DFT results

[r²SCAN] CaMnN3 (Cmcm): net magnetic moment = 0.0 μB/atom
[HSE06] Ca₃AlSbO₇ (I4mm, tetragonal): net magnetic moment = 0.0 μB/atom
[r2SCAN+U] magnesium chromium oxide Mg₂Cr₃O₈ (P6₃mc, hexagonal): net magnetic moment = 0.5 μB/atom
[r2SCAN+rVV10] Rh-Co compound Rh₄Co (R3̄m, rhombohedral): net magnetic moment = 0.5 μB/atom
[LDA+U] VSe (Cmcm), -1.5% uniaxial strain along [010]: net magnetic moment = 0.0 μB/atom
[r²SCAN] sodium copper uranium sulfide NaCu₂U₂S₆ (P1̄, triclinic): net magnetic moment = 0.3 μB/atom
[r2SCAN+U] Fe6O5F7 (C2): net magnetic moment = 0.1 μB/atom
[r²SCAN] Ba3SrRhO6 (R-3c): net magnetic moment = 0.1 μB/atom